First-principles data

1. LiAgSnN2 (space group P-4m2): DFT (PBEsol) conventional cell volume 68.82 Å³, number of formula units Z 1
2. RaSrS2 (space group R-3m): r2SCAN meta-GGA cell volume (hexagonal axes, 12 atoms) 380.8 Å³
3. YHg8Cd7O16 (space group C2/m): HSE06 hybrid DFT unit cell volume 1077 Å³, number of atoms in the cell 64
4. MgCd2Zn2Se5 (space group I-4m2): PET-MAD-S 1.6 (machine-learned potential) unit cell volume (20 atoms) 515.7 Å³
5. Ga6AsSb5 (space group Cm): DFT-LDA cell volume V (24 atoms) 644.2 Å³
6. Be2Sn2PAs3 (space group C2): r2SCAN meta-GGA cell volume V 345.9 Å³, number of formula units Z 2
7. MoNiAl2 (space group P4/mmm): optB88-vdW unit cell volume (Z = 1) 55.72 Å³, volume per atom 13.93 Å³
8. C15 HfV2: DFT (PBEsol) volume of the conventional unit cell (Z = 8) 375.6 Å³, volume per atom 15.65 Å³